First-principles data

When SrCa2Nb3O9 (space group P-3m1, No. 164) is calculated with optPBE-vdW, the unit cell volume is 197.9 Å³ and the number of atoms in the cell is 15.
When L12 FePd3 is calculated with OFR2, the unit cell volume (Z = 1) is 56.26 Å³ and the volume per atom is 14.06 Å³.
When wolframite-type MnMoO4 is calculated with B3LYP, the unit cell volume is 141.2 Å³ and the number of formula units Z is 2.
We ran HSE06 on Ta2WB6 (space group R-3m, No. 166) and found that its unit cell volume (hexagonal axes, 27 atoms) is 242.3 Å³.
We ran MACE-MPA-0 (machine-learned potential) on ordered Mg0.4Hg0.6Se0.2Te0.8 (space group R3m, No. 160) and found that its unit cell volume (hexagonal axes) is 1048 Å³ and its number of atoms in the cell is 30.
When TiCuNi2 (space group R3m) is calculated with PET-OMat-S (machine-learned potential), the unit cell volume (hexagonal axes, 12 atoms) is 148.2 Å³.
We ran PET-OMat-S (machine-learned potential) on CuAgO (space group Cmcm, No. 63) and found that its unit cell volume is 169.8 Å³ and its number of formula units Z is 4.
When Sr4CoFeN4 (space group Pnma, No. 62) is calculated with r2SCAN, the unit cell volume (40 atoms) is 722.4 Å³.
When In2B2PSb3 (space group P3m1, No. 156) is calculated with PET-MAD-S 1.6 (machine-learned potential), the unit cell volume is 187.4 Å³ and the number of atoms in the cell is 8.
When Co4Pd (space group Immm, No. 71) is calculated with EAM (force field), the unit cell volume (10 atoms) is 120.5 Å³.
We ran LDA on Mg4Ag4Bi3Sb (space group I4mm) and found that its unit cell volume is 529.5 Å³ and its number of atoms in the cell is 24.
When Ni3In (space group Pm-3m, No. 221) is calculated with HISS, the unit cell volume (4 atoms) is 51.15 Å³.